Computed values

Q: What does DFT (PBEsol) give for MgCdZnTe3 in Imm2, orthorhombic (remark: doubtful)?
A: The mean electronic relative permittivity is 7.663 and the long-wavelength refractive index (mean over directions) is 2.768.

Task: estimate the DFT (PBEsol) result for AgTlSnF6 in P312.
Answer: mean electronic relative permittivity 2.546, long-wavelength refractive index (mean over directions) 1.596 and birefringence (extraordinary less ordinary index) -0.036

Task: estimate the DFT (PBEsol) result for ordered RbSbS0.5TeSe0.5 in P1, triclinic (remark: doubtful).
Answer: mean electronic relative permittivity 7.687 and long-wavelength refractive index (mean over directions) 2.773

Task: estimate the DFT (PBEsol) result for stannite copper zinc silicon sulfide (remark: doubtful).
Answer: mean electronic relative permittivity 7.815 and long-wavelength refractive index (mean over directions) 2.796

Q: What does AK13 give for NaYBi2O6 in R3, rhombohedral (at the lattice parameters of NaScBi2O6)?
A: The mean electronic relative permittivity is 5.560 and the long-wavelength refractive index (mean over directions) is 2.358.

Task: estimate the DFT (PBEsol) result for Ag3SnF7 in Cm, monoclinic (pressure: 2 GPa) (remark: doubtful).
Answer: mean electronic relative permittivity 3.634 and long-wavelength refractive index (mean over directions) 1.906

Q: What does r2SCAN meta-GGA give for Be3HgTe4 in P-43m, cubic (+3% equibiaxial strain in (110)) (remark: doubtful)?
A: The mean electronic relative permittivity is 8.183 and the long-wavelength refractive index (mean over directions) is 2.861.

Task: estimate the DFT (PBEsol) result for KAgTiF6 in P312, trigonal.
Answer: mean electronic relative permittivity 2.331, long-wavelength refractive index (mean over directions) 1.527 and birefringence (extraordinary less ordinary index) -0.130